compound	space group	method	remark	result
Ni4GaGe3	Im-3m	optB86b-vdW	-	volume of the conventional unit cell (Z = 2) 202.6 Å³
Co₂InSe₄	P4̄2m, tetragonal	r2SCAN meta-GGA	-	volume of the conventional unit cell (7 atoms) 174.0 Å³; volume per atom 24.85 Å³
CrCoSi	P6₃/mmc, hexagonal	DFT-LDA	doubtful	volume of the conventional unit cell (6 atoms) 63.73 Å³
Cd₆Zn₃HgSe₂Te₈	C2, monoclinic	r2SCAN meta-GGA	-	volume of the conventional unit cell 1275 Å³; number of atoms in the cell 40
L10 NiFe	P4/mmm	MACE-MPA-0 (machine-learned potential)	-	volume of the conventional unit cell (Z = 1) 22.77 Å³; volume per atom 11.38 Å³
AgGe₁₀O₁₆	C2, monoclinic	r2SCAN meta-GGA	-	volume of the conventional unit cell (Z = 2) 631.3 Å³; volume per atom 11.69 Å³
C₈H₁₂N₄	P1̄, triclinic	PET-MAD-S 1.6+D3(BJ) (machine-learned potential)	-	volume of the conventional unit cell (24 atoms) 227.3 Å³
In₃Ga₅Al₂As₂Sb₈	Pm, monoclinic	r2SCAN meta-GGA	-	volume of the conventional unit cell 592.5 Å³; number of atoms in the cell 20; volume per atom 29.63 Å³